Within strained cells' levels (r2SCAN, without spin-orbit coupling), Sc2GeTe4 (C2/m) (temperature: 300, bands: hse06, carriers: holes, doping: 19) is found to have a holes' deformation potential of 1.4 eV.